Computed values

Compound  Symmetry  Method  Result
Sr4Nb2O9  P21/c, #14  HSE  high-frequency dielectric constant ε∞ 3.85; lowest zone-centre optical mode frequency 47 1/cm; ω_max(Γ) with LO–TO splitting 815 1/cm
BaZnV2O7  P21/c  r²SCAN  high-frequency dielectric constant ε∞ 3.73; lattice contribution to the permittivity ε_latt 7.85; refractive index n 1.93; Δn 0.142; R (below Eg) 0.101; electronic dipole polarizability 17.8 Å³ per formula unit